formula  space group  functional  result
trigonal TiAlN$_2$  P3m1, No. 156  DFT-PBEsol  unit cell volume (Z = 3) 134.7 Å³
rhombohedral Ba$_4$Mg$_4$Ag$_4$Al$_3$Ga  R3m, No. 160  DFT-r2SCAN  unit cell volume (hexagonal axes) 1403 Å³; number of atoms in the cell 48
hexagonal SrCaGa$_2$Sn$_2$  P6$_3$/mmc, No. 194  DFT-r2SCAN  unit cell volume 322.9 Å³; number of formula units Z 2
tetragonal BaAgCuSb$_2$  P4/nmm, No. 129  HSE12  unit cell volume (Z = 2) 253.1 Å³